First-principles data

We ran DD-r²SCANH on Br substituting for O (site 2 of 2) in La3BiO6 (R-3) (1 in 24) (remark: doubtful) and found that its calculated largest spacing between adjacent energy levels near the Fermi level is 2.391 eV.
When GeO₂ (Pa3̄) is calculated with r2SCAN, the cell parameter a is 4.694 Å, the density is 6.720 g/cm^3 and the mean nearest-neighbour distance is 1.918 Å. Experimentally, GeO2 (amorphous) has a density of 3600 kg/m³.
We ran r2SCAN on Ca2Ir2Si (C2/c) and found that its Ir 5d electron count per atom (filled states) is 8.4, its Ir 5d-band center vs. E_F (occupied states) is -2.69 eV, its Si 3p electron count per atom (filled states) is 3.0 and its Si 3p-band center vs. E_F (occupied states) is -3.91 eV.
We ran r²SCAN+rVV10 on Hg₃ZrS₂Cl₆ (P2₁/c) and found that its formation energy relative to the convex hull is 0.0 meV per atom, its energy of cohesion is 3.11 eV/atom, its density is 5.18 g/cm^3 and its formation energy with SOC is -1.260 eV/atom. When Hg3ZrS2Cl6 (monoclinic) is measured, the density is 5.13 g/cm³ (X-ray density).
We ran r2SCAN on the Pd-Pt-Bi compound PdPtBi (C2/m) and found that its EFG V_zz (Pd) is 1.51 ×10²¹ V/m², its magnitude of C_Q(Pd) is 24.1 MHz, its EFG V_zz (Bi) is 8.39 ×10²¹ V/m² and its electric field gradient asymmetry η at the bismuth nucleus is 0.73.
When La5Sc4Si4 (I4/m) is calculated with r2SCAN, the formation energy is -0.58 eV/atom.
We ran a dielectric-dependent hybrid+SOC on the interface of Sr₀.₅Pb₀.₅HfO₃ with Y₀.₅Bi₀.₅Sc₀.₂₅In₀.₇₅O₃ on Sr₀.₅Pb₀.₅HfO₃(001) and found that its valence band lineup (Sr₀.₅Pb₀.₅HfO₃ measured from Y₀.₅Bi₀.₅Sc₀.₂₅In₀.₇₅O₃) is 0.048 eV, its calculated bandgap of Sr₀.₅Pb₀.₅HfO₃ is 4.271 eV and its calculated bandgap of Y₀.₅Bi₀.₅Sc₀.₂₅In₀.₇₅O₃ is 4.090 eV.
When Cs2Cu2Cd2Se3S (Cm) (+2.25% uniaxial strain along [100], other dimensions held) is calculated with r2SCAN, the hole eff. mass (directional harmonic avg.) is 1.471 m₀, the E_strain is 1.609 meV per atom and the uniaxial stress σ (positive in tension) is 0.762 GPa.